DFT results

Task: estimate the rev-vdW-DF2 result for boron monoselenide (BSe) [R3m, no. 160].
Answer: unit cell volume (hexagonal axes) 195.8 Å³ and number of atoms in the cell 12

Q: What does EAM (force field) give for Fe2PdPt [Pmmm, no. 47]?
A: The unit cell volume (Z = 1) is 52.01 Å³.

Task: estimate the r2SCAN result for N2NaSb [R-3m, no. 166].
Answer: unit cell volume (hexagonal axes) 149.4 Å³, number of formula units Z 3 and volume per atom 12.45 Å³

Q: What does r2SCAN give for PbIr2S6 [P-31m]?
A: The unit cell volume is 186.6 Å³ and the number of formula units Z is 1.

Q: What does r2SCAN give for LaO6TiV [Cm, no. 8]?
A: The unit cell volume (18 atoms) is 234.9 Å³.

Q: What does PBEsol give for WMo3N4 [Pmm2]?
A: The unit cell volume (8 atoms) is 79.77 Å³.

Task: estimate the r2SCAN result for Br3Ca3P [Pm-3m, no. 221].
Answer: unit cell volume (Z = 1) 201.7 Å³ and volume per atom 28.82 Å³

Task: estimate the r2SCAN result for Ga2In2PSb3 [R3m, no. 160].
Answer: unit cell volume (hexagonal axes, 24 atoms) 714.7 Å³

Q: What does PBEsol give for La3N3O4Ta2 [I-4m2, no. 119]?
A: The unit cell volume (24 atoms) is 333.2 Å³.

Task: estimate the PET-MAD-S 1.6 (machine-learned potential) result for AtO6RbSr2 [R-3, no. 148].
Answer: unit cell volume (hexagonal axes, Z = 3) 534.8 Å³ and volume per atom 17.83 Å³

Task: estimate the PBEsol result for LaY4Se5 [R-3m].
Answer: unit cell volume (hexagonal axes) 714.7 Å³ and number of formula units Z 3

Q: What does r2SCAN+D3(BJ) give for Hf2SSe3 [P2/m, no. 10]?
A: The unit cell volume is 295.1 Å³, the number of formula units Z is 2 and the volume per atom is 24.59 Å³.

Task: estimate the rVV10 result for InS6Sb2Sc [R3m, no. 160].
Answer: unit cell volume (hexagonal axes, Z = 3) 715.4 Å³

Task: estimate the PET-MAD-S 1.6 (machine-learned potential) result for Ge9C [Cm].
Answer: unit cell volume (20 atoms) 405.6 Å³

Task: estimate the r2SCAN+rVV10 result for KSnAs [P63mc].
Answer: unit cell volume 186.0 Å³, number of formula units Z 2 and volume per atom 31.00 Å³

Task: estimate the PBEsol result for BPt2Rh [Pmmn, no. 59].
Answer: unit cell volume (Z = 2) 102.5 Å³

Q: What does LDA give for zinc-blende HgSe [F-43m]?
A: The unit cell volume is 225.4 Å³ and the number of formula units Z is 4.

Q: What does r2SCAN give for Al4Ti2Y [I4/mmm, no. 139]?
A: The unit cell volume (Z = 2) is 257.5 Å³ and the volume per atom is 18.39 Å³.

Task: estimate the PBEsol result for O6PbY2Zr [R32, no. 155].
Answer: unit cell volume (hexagonal axes) 438.5 Å³ and number of formula units Z 3

Task: estimate the PET-OMat-S+D3(BJ) (machine-learned potential) result for MgZn2SSe2 [Cmc21].
Answer: unit cell volume 541.7 Å³, number of atoms in the cell 24 and volume per atom 22.57 Å³

Q: What does r2SCAN give for Ag2TeO3 [P21/c]?
A: The unit cell volume (24 atoms) is 367.0 Å³ and the volume per atom is 15.29 Å³.

Q: What does HSE06 give for CoO3Sr2 [Immm, no. 71]?
A: The unit cell volume is 171.1 Å³, the number of formula units Z is 2 and the volume per atom is 14.25 Å³.

Task: estimate the r2SCAN result for N3NbTiZr [I4mm, no. 107].
Answer: unit cell volume (Z = 2) 130.4 Å³

Q: What does SevenNet-l3i5 (machine-learned potential) give for Rb2MnI6 [Fm-3m]?
A: The unit cell volume (Z = 4) is 1478 Å³.

Q: What does r2SCAN give for Al2C2Hf5Zr [Amm2, no. 38]?
A: The unit cell volume (20 atoms) is 348.6 Å³ and the volume per atom is 17.43 Å³.

Q: What does SevenNet-l3i5 (machine-learned potential) give for CoAu2InSn [P3m1]?
A: The unit cell volume is 103.3 Å³ and the number of formula units Z is 1.

Q: What does PBEsol give for Ce2CuS4 [I4/mmm]?
A: The unit cell volume is 281.0 Å³ and the number of formula units Z is 2.

Task: estimate the PBEsol result for MnMoV2 [F-43m, no. 216].
Answer: unit cell volume (16 atoms) 203.9 Å³

Task: estimate the r2SCAN result for AlCdInTe4 [I-4, no. 82].
Answer: unit cell volume (14 atoms) 482.7 Å³ and volume per atom 34.48 Å³

Q: What does optB86b-vdW give for Ba2GaSe4 [P21/c]?
A: The unit cell volume (56 atoms) is 1697 Å³.

Task: estimate the AM05 result for defect chalcopyrite mercury gallium sulfide [I-4, no. 82].
Answer: unit cell volume (Z = 2) 317.9 Å³

Task: estimate the r2SCAN+U result for nickel(II) bromate (Ni(BrO3)2) [P3, no. 143].
Answer: unit cell volume (27 atoms) 376.9 Å³ and volume per atom 13.96 Å³